Formula & System & Theory & Result \\
\hline
2H-Ge & interstitial Li, in the growth that favours it most & r2SCAN with HSE06 band edges & defect formation energy of the +1 charge state for EF at the valence band edge 0.44 eV; defect formation energy of the 0 charge state for EF at the valence band edge 0.82 eV \\
wurtzite-stannite Cu2CdSiSe4 & In dopant on a Cd site, in the growth that favours it most & r2SCAN with HSE06 band edges & defect formation energy of the +1 charge state for EF at the valence band edge -0.26 eV; defect formation energy of the 0 charge state for EF at the valence band edge 1.07 eV; defect formation energy of the -1 charge state for EF at the valence band edge 2.53 eV \\